Computed values

At the DFT (r2SCAN) level, rhodium iridium telluride (RhIr2Te6) (C2/m) shows a states at the Fermi level of 0.21 per eV per atom.
At the DFT (r2SCAN) level, Hf3Zr3Pt4 (Pm) shows a states at the Fermi level of 0.93 per eV per atom.
According to DFT (r2SCAN), SrMg5Pt2 (Immm) has a states at the Fermi level of 0.54 per eV per atom.
At the r2SCAN+rVV10 level, lead selenide (PbSe2) (I4/mcm) shows a states at the Fermi level of 0.012 per eV per atom.
According to DFT (r2SCAN), MnP-type FeP has a states at the Fermi level of 0.10 per eV per atom.
According to DFT (r2SCAN), magnesium cobalt germanide (MgCoGe) (Pnma) has a states at the Fermi level of 0.37 per eV per atom.
At the DFT (r2SCAN) level, intermetallic La4Mg5 (I4/mmm) shows a states at the Fermi level of 0.73 per eV per atom.
At the r2SCAN+U level, monoclinic FeCaO3 shows a states at the Fermi level of 0.059 per eV per atom.